First-principles data

With r2SCAN+U, we obtain for V₃O₅F in Pmn2₁, no. 31 an rms atomic displacement of vanadium per Cartesian direction at 0 K of 0.038 Å, an rms atomic displacement of oxygen per Cartesian direction at 0 K of 0.054 Å and an rms atomic displacement of fluorine per Cartesian direction at 0 K of 0.057 Å. Calculations on RbW₃Cl₉ in P3̄, no. 147 with r2SCAN+U yield an rms atomic displacement of rubidium per Cartesian direction at 0 K of 0.066 Å, an rms atomic displacement of tungsten per Cartesian direction at 0 K of 0.037 Å and an rms atomic displacement of chlorine per Cartesian direction at 0 K of 0.060 Å. Calculations on NaBaBi in P-62m with r2SCAN+rVV10 yield an rms atomic displacement of sodium per Cartesian direction at 0 K of 0.075 Å, an rms atomic displacement of barium per Cartesian direction at 0 K of 0.043 Å and an rms atomic displacement of bismuth per Cartesian direction at 0 K of 0.038 Å. With r2SCAN+U, we obtain for Ca₄MnF₁₀ in R3̄m, no. 166 an rms atomic displacement of calcium per Cartesian direction at 0 K of 0.046 Å, an rms atomic displacement of manganese per Cartesian direction at 0 K of 0.048 Å and an rms atomic displacement of fluorine per Cartesian direction at 0 K of 0.062 Å. Calculations on Mn₂TiO₆ in P3̄1m, no. 162 with r2SCAN+U yield an rms atomic displacement of manganese per Cartesian direction at 0 K of 0.034 Å, an rms atomic displacement of titanium per Cartesian direction at 0 K of 0.039 Å and an rms atomic displacement of oxygen per Cartesian direction at 0 K of 0.050 Å. With r2SCAN+rVV10, we obtain for CsErSiS₄ in P2₁2₁2₁, no. 19 an rms atomic displacement of cesium per Cartesian direction at 0 K of 0.051 Å, an rms atomic displacement of erbium per Cartesian direction at 0 K of 0.036 Å, an rms atomic displacement of silicon per Cartesian direction at 0 K of 0.048 Å and an rms atomic displacement of sulfur per Cartesian direction at 0 K of 0.054 Å. Calculations on Al₂CO in R3̄m, no. 166 with DFT-r2SCAN yield an rms atomic displacement of aluminum per Cartesian direction at 0 K of 0.044 Å, an rms atomic displacement of carbon per Cartesian direction at 0 K of 0.050 Å and an rms atomic displacement of oxygen per Cartesian direction at 0 K of 0.052 Å. With DFT-r2SCAN, we obtain for Co₂MnSe₄ in Fd3̄m, no. 227 an rms atomic displacement of cobalt per Cartesian direction at 0 K of 0.038 Å, an rms atomic displacement of manganese per Cartesian direction at 0 K of 0.045 Å and an rms atomic displacement of selenium per Cartesian direction at 0 K of 0.039 Å. With DFT-r2SCAN, we obtain for SrSnS₃ in Cmcm, no. 63 an rms atomic displacement of strontium per Cartesian direction at 0 K of 0.045 Å, an rms atomic displacement of tin per Cartesian direction at 0 K of 0.037 Å and an rms atomic displacement of sulfur per Cartesian direction at 0 K of 0.053 Å. With DFT-r2SCAN, we obtain for SrCaGaGeN in P2₁/m, no. 11 an rms atomic displacement of strontium per Cartesian direction at 0 K of 0.043 Å, an rms atomic displacement of calcium per Cartesian direction at 0 K of 0.050 Å, an rms atomic displacement of gallium per Cartesian direction at 0 K of 0.042 Å, an rms atomic displacement of germanium per Cartesian direction at 0 K of 0.045 Å and an rms atomic displacement of nitrogen per Cartesian direction at 0 K of 0.063 Å. With DFT-r2SCAN, we obtain for La₂NHTe in I4̄m2, no. 119 an rms atomic displacement of lanthanum per Cartesian direction at 0 K of 0.035 Å, an rms atomic displacement of nitrogen per Cartesian direction at 0 K of 0.060 Å, an rms atomic displacement of hydrogen per Cartesian direction at 0 K of 0.135 Å and an rms atomic displacement of tellurium per Cartesian direction at 0 K of 0.040 Å. With r2SCAN+rVV10, we obtain for Ge₃F₈ in P2₁/c, no. 14 an rms atomic displacement of germanium per Cartesian direction at 0 K of 0.045 Å and an rms atomic displacement of fluorine per Cartesian direction at 0 K of 0.066 Å.